DFT results

wolframite-type ScNbO4 (P2/c), Ti on Nb's site; r²SCAN with HSE06 band edges (remark: further charges may be stable); (3+/+) defect level above the top of the valence band: 0.80 eV; (3+/+) defect level below the bottom of the conduction band: 4.33 eV
Ir3Pd (I4/mmm); DFT-r2SCAN; zz component of the Pd electric-field-gradient tensor in its principal axis system: -0.99 ×10²¹ V/m²; asymmetry parameter of the electric field gradient at Pd: 0.00; absolute value of the nuclear quadrupole coupling constant of palladium: 15.8 MHz; position of the highest-frequency peak in the palladium NQR spectrum: 4.73 MHz
Ta3Nb2 (I4/mmm); Eliashberg theory (on r²SCAN's linear response, with PBEsol's spin-orbit correction); γ (r2SCAN, with SOC correction if any): 33.23 mJ/(mol K²); r2SCAN superconducting critical temperature from the anisotropic Eliashberg equations with any spin–orbit coupling (SOC) correction applied: 11.6 K; electron-phonon coupling strength: 1.16; superconducting critical temperature Tc from the isotropic Eliashberg equations: 11.4 K; spread of the SC gap Δ(k) over the FS (r2SCAN, incl. any SOC correction): 21 %; London magnetic penetration depth of the defect-free crystal: 37 nm; vs measured: Nb0.4Ta0.6 (alloy, Im-3m): superconducting temperature = 5.31 K
O1-CoO2, for T = 600 K; r²SCAN+U+rVV10; median velocity of phonons carrying heat along the best-conducting direction: 4.3 km/s; median heat-carrier lifetime in the most thermally conductive direction: 6.5 ps
Mg3Ga (Cmcm); vdW-DF3-opt1; mean density of states in a window of roughly ±0.4 eV centred on EF: 0.329 states/eV per atom
Pt3Ag5 (C2/m); DFT-r2SCAN; ρλ along the worst axis: 15.8 ×10⁻¹⁶ Ω m²
SrSiTeO6 (P-31c); DFT-r2SCAN; Si 3p orbital occupancy per atom: 0.8; occupied Si 3p band centre relative to the VBM: -4.22 eV; Te 5s orbital occupancy per atom: 0.7; occupied Te 5s band centre relative to the VBM: -9.10 eV; Te 5p orbital occupancy per atom: 1.3; occupied Te 5p band centre relative to the VBM: -4.87 eV
P4/nmm SnO(001)/Cmcm InPO4(011); r²SCAN+rVV10; interfacial work of separation: 0.216 J m⁻²; minimum atom–atom distance between film and substrate: 2.22 Å; interface dipole: -1.06 eV
Mn6CN2 (P-31m); SOGGA; mean density of states in a window of roughly ±0.4 eV centred on EF: 0.792 states/eV per atom; DOS spin polarization near EF: 14.73 %; maximum local spin moment: 2.099 μ_B
Sc3SnO (Pm-3m), C_O, on 1 of 8 sublattice sites; AM05; mean density of states in a window of roughly ±0.4 eV centred on EF: 0.908 states/eV per atom
Ag4Sn3Se8 (R-3m); DFT (LDA); mean density of states in a window of roughly ±0.4 eV centred on EF: 0.321 states/eV per atom
Bi3Se4Br (C2/m), for T = 600 K; r²SCAN+rVV10; median velocity of phonons carrying heat along the worst-conducting direction: 1.0 km/s; κ-weighted median phonon lifetime for transport along the least conductive direction: 11 ps
V4CrOs (P3m1); DFT-r2SCAN; volume: 13 Å3/atom
MnRuO3(SO4) (P-1); HSE06+D3; largest atomic magnetic moment: 4.14 μ_B; spontaneous magnetization: 0.00 T
Nb8Fe (Fmmm), P = 4 GPa; BLYP; mean density of states in a window of roughly ±0.2 eV centred on EF: 0.949 states/eV per atom
Rb2KInSb2 (Ibam); r²SCAN+rVV10; Rb 4p orbital occupancy per atom: 6.0; occupied Rb 4p band centre relative to the VBM: -12.04 eV; K 3p orbital occupancy per atom: 6.0; occupied K 3p band centre relative to the VBM: -14.53 eV; In 5s orbital occupancy per atom: 1.2; occupied In 5s band centre relative to the VBM: -5.19 eV
ScHfAu (P4mm); DFT-r2SCAN (remark: metallic, and in good metals electrons carry most of the heat); bulk modulus divided by modulus of rigidity: 2.23; compressional wave velocity: 3.91 km/s; transverse sound velocity: 2.07 km/s; average speed of sound: 2.32 km/s; TD: 252 K; glass limit of κ_lat: 0.60 W m-1 K-1
tetragonal ZrOS (P4/nmm); DFT-r2SCAN; lattice thermal conductivity along the a axis at 300 K from the Boltzmann transport equation with r2SCAN: 19.01 W m-1 K-1; κph(300 K) parallel to b from the Peierls–Boltzmann equation at the r²SCAN level: 19.01 W m-1 K-1; c-axis κ_lat at 300 K from first-principles Boltzmann transport (r²SCAN): 10.44 W m-1 K-1; phonon mean free path at 50% cumulative lattice thermal conductivity at 300 K (BTE, r2SCAN): 18.5 nm; isotropic average of the lattice thermal conductivity tensor at 300 K without isotopic disorder (phonon Boltzmann equation, r2SCAN meta-GGA): 16.57 W m-1 K-1; four-phonon (4ph) share of scattering among the phonons responsible for heat transport at 300 K from the Peierls–Boltzmann equation in r2SCAN: 3.5 %
YNi3B2 (P6/mmm); DFT-r2SCAN; volume: 11 Å3/atom
Cu2SiTe2Se (Cmc21); r²SCAN+SOC (remark: The undoped crystal's own electrons and holes change the coefficient by 10 μV/K or more up to 10¹⁹ per cm³ at 600 K and up to 10²⁰ at 900 K, and the second set's often at heavier doping and lower temperature too. Those values, of which some even have their sign reversed, hang on the gap, and on giving electrons and holes the same relaxation time. r2SCAN usually makes a gap too narrow. HSE06 gives these bands a gap of 0.94 eV); 300 K intrinsic carrier concentration: 3.3e+15 per cm³; 600 K intrinsic carrier concentration: 1.2e+18 per cm³; 900 K intrinsic carrier concentration: 1.3e+19 per cm³
KAgS (201) (Pnma); DFT-r2SCAN; surface energy γ: 0.3 J m⁻²
Gd3ZnAlS7 (P63), for T = 300 K; DFT-r2SCAN; median heat-carrier MFP: 26 nm; median group velocity vg of the heat carriers: 2.0 km/s; median relaxation time τ of the heat carriers: 12 ps
Mg2RuIr5B2 (P4/mbm); DFT-r2SCAN; absolute local spin moment on Ru including SOC: 1.40 μ_B
RbBiGeS4 (P21/c); r²SCAN+rVV10; absolute value of the nuclear quadrupole coupling constant of bismuth: 107 MHz; position of the highest-frequency peak in the bismuth NQR spectrum: 17.8 MHz; zz component of the Ge electric-field-gradient tensor in its principal axis system: 2.84 ×10²¹ V/m²; asymmetry parameter of the electric field gradient at Ge: 0.87; absolute value of the nuclear quadrupole coupling constant of germanium: 13.5 MHz; position of the highest-frequency peak in the germanium NQR spectrum: 2.10 MHz